First-principles data

gadolinium hexaboride [Pm-3m]
functional: DFT (PBE)
unit-cell volume: 69.59 Å³
number of atoms in the cell: 7
volume per atom: 9.941 Å³

SnPd2Ge [Pmn21]
functional: DFT (PBE)
unit-cell volume: 147.9 Å³
number of atoms in the cell: 8

Ti2ZrC [P-3m1]
functional: r2SCAN meta-GGA
unit-cell volume (Z = 18): 1126 Å³

CaNa2GeCl6 [R3]
functional: DFT-LDA
unit-cell volume (hexagonal axes): 713.6 Å³
number of formula units Z: 3
volume per atom: 23.79 Å³

Au2InSb [P-1]
functional: PET-OMat-S (machine-learned potential)
unit-cell volume (Z = 4): 365.5 Å³

AlV5 [Cmmm]
functional: r2SCAN+D3(BJ)-ATM
unit-cell volume (Z = 2): 161.0 Å³

HfZrNi2Ge2 [Pmn21]
functional: PET-OMat-S (machine-learned potential)
unit-cell volume: 186.5 Å³
number of atoms in the cell: 12

Fe3PtNi12 [P4/mmm]
functional: DFT (PBEsol)
unit-cell volume (Z = 1): 174.1 Å³

RhCuAsO6 [P-31c]
functional: r2SCAN meta-GGA
unit-cell volume (Z = 2): 179.8 Å³

MoAl2Te4 [R-3]
functional: r2SCAN+rVV10
unit-cell volume (hexagonal axes): 3941 Å³
number of formula units Z: 18

GaDy4SbS9 [Aea2]
functional: optB88-vdW
unit-cell volume (120 atoms): 2634 Å³

Al4Pt3Co [R3]
functional: DFT (PBEsol)
unit-cell volume (hexagonal axes, 24 atoms): 332.3 Å³

Ni2Pt2Co [R3m]
functional: r2SCAN meta-GGA
unit-cell volume (hexagonal axes): 194.3 Å³
number of atoms in the cell: 15
volume per atom: 12.95 Å³

CrWTa2 [P4/mmm]
functional: r2SCAN meta-GGA
unit-cell volume: 63.52 Å³
number of formula units Z: 1

ZrW3Si2 [Fmm2]
functional: r2SCAN meta-GGA
unit-cell volume: 371.0 Å³
number of atoms in the cell: 24

TaMoIr2 [I-4m2]
functional: r2SCAN meta-GGA
unit-cell volume (Z = 2): 122.8 Å³
volume per atom: 15.35 Å³

Al2AsP [P3m1]
functional: DFT (PBEsol)
unit-cell volume: 86.82 Å³
number of formula units Z: 1

Ga2In4SbAs5 [C2]
functional: PET-OMat-S (machine-learned potential)
unit-cell volume: 689.1 Å³
number of formula units Z: 2

HgCdSTe [Pmm2]
functional: DFT (PBEsol)
unit-cell volume: 118.2 Å³
number of atoms in the cell: 4
volume per atom: 29.56 Å³

TiTl2O3 [Pnma]
functional: r2SCAN+U
unit-cell volume: 449.0 Å³
number of atoms in the cell: 24
volume per atom: 18.71 Å³

Tl2Cu3PdF12 [C2]
functional: r2SCAN meta-GGA
unit-cell volume (36 atoms): 562.3 Å³

WNb2TaP4 [Pmm2]
functional: r2SCAN meta-GGA
unit-cell volume (Z = 1): 123.8 Å³

MoTa5C5 [P1]
functional: r2SCAN+rVV10
unit-cell volume: 129.5 Å³
number of formula units Z: 1

Hf2TiO6 [P-31m]
functional: SevenNet-0 (machine-learned potential)
unit-cell volume: 105.3 Å³
number of atoms in the cell: 9